DFT results

Formula & Space group & Method & Remark & Net magnetic moment [μB/formula unit] \\
\hline
KAg$_2$SbS$_4$ & #121 & r²SCAN & - & 0.00 \\
CrRuFe$_2$ & #123 & revTPSS & doubtful & 1.90 \\
Mn$_5$FeCo$_6$ & #65 & r²SCAN & - & 25.19 \\
Ca$_2$GaAs & #63 & r²SCAN & - & 0.00 \\
Y$_6$Co$_2$Ga & #71 & GGA-PBE & - & 0.00 \\
ZnBe$_3$O$_4$ & #215 & r2SCANh & - & 0.00 \\
Zr$_3$TiMo$_8$O$_{32}$ & #5 & r2SCANh & - & 0.00 \\
palladium(II) selenide & #84 & r²SCAN & - & 0.00 \\
La$_5$Ge$_5$Si$_2$ & #12 & r²SCAN & - & 0.00 \\
Pd$_3$Sn$_2$Ge & #62 & r²SCAN & - & 0.00 \\
DyFe4Si2 & No. 58 & r²SCAN & 4f moments left out & 9.14 \\
vanadium diselenide & #166 & rVV10 & - & 0.76 \\
Zr$_4$AlN$_2$ & #63 & GGA-PBEsol & - & 0.00 \\
B5C2 & Aea2 & r²SCAN & - & 0.00 \\
Na$_3$CrI$_6$ & #163 & DFT-LDA & another spin order may be lower & 3.0 \\
La$_2$Ni$_{15}$Al$_2$ & #166 & r²SCAN & - & 5.63 \\